Simulation summary

At the r²SCAN with HSE06 band edges level, Be on B's site in CaAlO(BO3) in Ccc2 shows a zero phonon line (electron capture at charge 0) of 4.82 eV, a relaxation energy (electron capture at charge 0) of 1.47 eV, a mean phonon energy (electron capture at charge 0) of 73 meV, a lower bound on the Huang Rhys factor (electron capture at charge 0) of 20.2, a classical barrier to nonradiative capture (electron capture at charge 0) of 1.91 eV and an emission peak if radiative (electron capture at charge 0) of 3.35 eV.
At the r2SCAN level, Ir2MnZr3 in P4/mmm shows a states at the Fermi level per eV per atom of its element (Zr 4d) of 0.51, a states at the Fermi level per eV per atom of its element (Mn 3d) of 0.47 and a states at the Fermi level per eV per atom of its element (Ir 5d) of 0.46.
According to HSE06 with spin–orbit coupling, Ba2MgAsP in Cmc21 has a undoped Seebeck coefficient (900 K) of -415 μV/K.
At the r2SCAN level, theta-copper dialuminide shows a wavelength (dip in reflectance) of 680 nm and a reflectance (dip in reflectance) of 64 %.